DFT results

Mg₃PH₃ [Pm3̄m, no. 221]
functional: DFT-PBEsol
unit-cell volume (7 atoms): 109.7 Å³

Cs2Fe4Sb3P [Amm2]
functional: PET-OMat-S (machine-learned potential)
cell volume: 500.8 Å³
number of formula units Z: 2

Mg₃ZnN [Pm3̄m, no. 221]
functional: BLYP
unit cell volume (5 atoms): 80.71 Å³

Cu₃AuH [Pm3̄m, no. 221]
functional: DFT-r2SCAN
cell volume V (Z = 1): 54.45 Å³

BaO (barium oxide) [P6₃mc, no. 186]
functional: DFT-PBEsol
volume of the conventional unit cell: 189.0 Å³
number of formula units Z: 4

double perovskite Ba₂SmIrO₆
functional: DFT-PBE
volume of the unit cell: 617.2 Å³
number of formula units Z: 4

CsHg₂AsI₂ [P4̄m2, no. 115]
functional: r²SCAN+rVV10
cell volume V (Z = 1): 226.6 Å³

Li₃PO₄ (lithium phosphate) [I4̄2m, no. 121]
functional: MACE-MPA-0 (machine-learned potential)
cell volume V: 162.3 Å³
number of formula units Z: 2